Simulation summary

Rb2V(PO4)2 (P-1, no. 2) | r²SCAN+U | volume of the unit cell: 202.4 Å³ | number of atoms in the cell: 13
Ni5Zn4Ga (P4/m, no. 83) | DFT (PBE) | volume of the unit cell (Z = 1): 121.8 Å³
ThIr2PtB2 (Cmmm) | r²SCAN+rVV10 | volume of the unit cell (12 atoms): 168.5 Å³
1T-TiTe2 | r²SCAN+D3(BJ) | volume of the unit cell: 80.98 Å³ | number of formula units Z: 1
Mg6Mo2O9 (P-31m) | HSE06 hybrid DFT | volume of the unit cell: 169.1 Å³ | number of atoms in the cell: 17
La24ThTi11O60 (Pm, no. 6) | r2SCAN meta-GGA | volume of the unit cell (Z = 1): 1507 Å³
Ga3SiCN3 (Pm, no. 6) | MS-B86bl | volume of the unit cell (Z = 1): 89.26 Å³
Tl5I4Cl (I4, no. 79) | r²SCAN+rVV10 | volume of the unit cell: 795.2 Å³ | number of formula units Z: 2 | volume per atom: 39.76 Å³